Computed values

C2H14F4O5SZr in P-1 / HSE06 hybrid DFT / calculated bandgap energy 6.33 eV
iridium bismuth phosphide IrBiP in P21/c / HSE06 hybrid DFT / calculated bandgap energy 0.43 eV